| crystal | symmetry | method | remark | result |
|---|---|---|---|---|
| H4P4O12 | I-4 | r²SCAN | - | unit cell volume 636.0 Å³; number of formula units Z 2 |
| tetragonal Mn5B2As | I4/mcm | r²SCAN | - | unit cell volume (Z = 4) 340.5 Å³ |
| monoclinic AgZnInSe3 | Cm | r²SCANh | - | unit cell volume (Z = 2) 313.2 Å³; volume per atom 26.10 Å³ |
| monoclinic HfZr2PdNi3P4 | Pm | GGA-PBEsol | - | unit cell volume (11 atoms) 163.0 Å³ |
| GdAuOS | Cmme | GGA-PBEsol | - | unit cell volume 278.1 Å³; number of formula units Z 4 |
| orthorhombic PbO | Pmn21 | r²SCAN+rVV10 | - | unit cell volume (4 atoms) 74.79 Å³ |
| hexagonal InGaO3 | P63/mmc | SOGGA | - | unit cell volume (10 atoms) 115.1 Å³; volume per atom 11.51 Å³ |
| orthorhombic InGa2Al2P5 | C2221 | r²SCAN | - | unit cell volume 852.4 Å³; number of formula units Z 4; volume per atom 21.31 Å³ |
| tetragonal Ti9InAl2 | P4/mmm | r²SCAN | - | unit cell volume (12 atoms) 205.4 Å³ |
| monoclinic PtPdIn | C2/m | r²SCAN+SOC | - | unit cell volume (12 atoms) 198.9 Å³ |
| monoclinic Ba2GaSe4 | P21/c | GGA-PBEsol | - | unit cell volume 1661 Å³; number of atoms in the cell 56 |
| tetragonal CsI2F | P4/mmm | r²SCAN+rVV10 | - | unit cell volume 148.4 Å³; number of atoms in the cell 4; volume per atom 37.09 Å³ |
| tetragonal Li2PdI6 | I4/mmm | GGA-PBE | - | unit cell volume (18 atoms) 654.2 Å³ |
| orthorhombic ScIr2 | Cmmm | r²SCAN | - | unit cell volume (Z = 4) 187.7 Å³ |
| BaCaAs2 | P-6m2 | PET-OMat-S+D3(BJ) (machine-learned potential) | - | unit cell volume 123.2 Å³; number of formula units Z 1; volume per atom 30.81 Å³ |
| tetragonal MoPd5Au4 | P4/mmm | r²SCAN | - | unit cell volume 159.1 Å³; number of atoms in the cell 10 |
| monoclinic CdZn5STe3Se2 | Cm | r²SCAN | - | unit cell volume 622.1 Å³; number of formula units Z 2; volume per atom 25.92 Å³ |
| monoclinic Li2CdSiS2Se2 | Cc | GGA-PBEsol | - | unit cell volume (32 atoms) 696.1 Å³; volume per atom 21.75 Å³ |
| rhombohedral InAl3AsSb3 | R3m | GGA-PBEsol | - | unit cell volume (hexagonal axes, 24 atoms) 689.5 Å³ |
| trigonal K2SnH6 | P-3m1 | r²SCAN+D3(BJ) | - | unit cell volume (9 atoms) 124.6 Å³ |
| tetragonal Ta2Ru3Al | P4/mmm | MS2 | - | unit cell volume (6 atoms) 88.38 Å³; volume per atom 14.73 Å³ |
| Hf2Ta4Pd | I4/mmm | r²SCAN | - | unit cell volume (14 atoms) 259.0 Å³ |
| monoclinic CSi5 | C2/m | MACE-MPA-0 (machine-learned potential) | doubtful: it relaxed to a cell whose proportions differ from the given one's by over 8% | unit cell volume (24 atoms) 395.8 Å³ |
| trigonal V2TaNbN4 | P3m1 | SevenNet-l3i5 (machine-learned potential) | - | unit cell volume (8 atoms) 95.01 Å³ |
| tetragonal AcAuGa6 | P4/mmm | r²SCAN | - | unit cell volume 162.5 Å³; number of atoms in the cell 8; volume per atom 20.31 Å³ |
| YGe3 | Cmcm | HSE03 | - | unit cell volume (16 atoms) 329.5 Å³ |
| cubic Ba2SnPbO6 | Fm-3m | r²SCAN | - | unit cell volume 599.6 Å³; number of atoms in the cell 40; volume per atom 14.99 Å³ |
| tetragonal CdZnSi2As4 | I-4 | r²SCAN | - | unit cell volume (16 atoms) 363.2 Å³ |
| orthorhombic Cs4Mg3Br4Cl6 | Cmce | PBE0 | - | unit cell volume 2275 Å³; number of atoms in the cell 68 |
| tetragonal Li2LuInO4 | I-4m2 | r²SCAN | - | unit cell volume (Z = 2) 181.0 Å³ |
| Bi3O4 | P222 | r²SCAN+rVV10 | - | unit cell volume 1116 Å³; number of atoms in the cell 63; volume per atom 17.71 Å³ |
| monoclinic BiInS | C2/m | r²SCAN+rVV10 | - | unit cell volume 359.6 Å³; number of atoms in the cell 12 |